{"formula": "Ag(110) on top of Li2S(110), lattice match 3", "xc": "r2SCAN+rVV10 with HSE06 band edges", "remark": "this method failed a lab check: a barrier's change between two metals on one substrate", "n-type Schottky barrier height [eV]": 1.43, "p-type Schottky barrier height [eV]": 2.89}
{"formula": "YbCaGe2N4", "sg": "I-4, No. 82", "xc": "r2SCAN", "volume per atom [Å³/atom]": 13}
{"formula": "Pm-3m Ca3SnO(110) on P-1 Te3SeO8(001)", "xc": "r2SCAN+rVV10 with HSE06 band edges", "VBO (Ca3SnO − Te3SeO8) [eV]": 3.85, "CBO (Ca3SnO − Te3SeO8) [eV]": 0.175}
{"formula": "barium orthoborate (Ba3(BO3)2)", "sg": "R-3c, No. 167", "xc": "r2SCAN", "shallow-donor binding energy in the hydrogenic effective-mass approximation [meV]": 93.3, "a_B* of a hydrogen-like donor [Å]": 7.6, "ε_static (point-charge screening)": 11.0}
{"formula": "Cr2AsTe6", "sg": "P-31m, No. 162", "xc": "HSE06", "calculated electronic band gap [eV]": 0.0}
{"formula": "NbW", "sg": "P4/nmm", "xc": "r2SCAN", "Re(ε) at 633 nm": -2.9, "absorptive part ε_2 of the complex permittivity for 633 nm light": 24}
{"formula": "ordered Hf0.5Zr0.5O2", "sg": "Pmn2_1, No. 31", "case": "-3% uniaxial strain along [100]", "experiment": "Hf0.5Zr0.5O2 (alloy, Pca21): static permittivity 36 (10 nm film, 1 kHz, zero bias, oxygen-rich (10 s ozone dose), ferroelectric, small-signal capacitance)", "xc": "r2SCAN", "static dielectric constant": 26}
{"formula": "TaRuBiO7", "sg": "Pnma, No. 62", "xc": "r2SCAN+rVV10", "crystal density [g/cm3]": 8.22, "energy relative to competing phases [meV atom⁻¹]": 40, "atomization energy per atom [eV per atom]": 5.58}
{"formula": "Gd2SiO7C", "sg": "P-1, No. 2", "xc": "r2SCAN", "modulus of rigidity (G) [GPa]": 57.3, "elastic modulus (E) [GPa]": 149, "Poisson's ratio": 0.30, "crystal density [g/cm3]": 5.98, "bulk modulus [GPa]": 119, "universal anisotropy": 1.0}
{"formula": "MoTi8Si2", "sg": "C2/m, No. 12", "xc": "r2SCAN", "450 nm reflectance [%]": 52, "550 nm reflectance [%]": 53, "633 nm reflectance [%]": 55, "650 nm reflectance [%]": 55}
{"formula": "SnAgK2Br6", "sg": "I4/m, No. 87", "xc": "r2SCAN+rVV10", "daylight transmittance of a 10 nm film [%]": 87, "hyperbolic spectral bandwidth Δ(ħω) [eV]": 0.02, "average interband ε₂ between 800 and 2500 nm": 0.13}
{"formula": "WSrBa2O6", "sg": "C2/m, No. 12", "case": "Ba_Sr center", "xc": "r2SCAN with HSE06 band edges", "remark": "further charges may be stable", "no. of unpaired e⁻ (charge +2)": 0.00, "no. of unpaired e⁻ (charge +1)": 1, "no. of unpaired e⁻ (charge 0)": 0.00}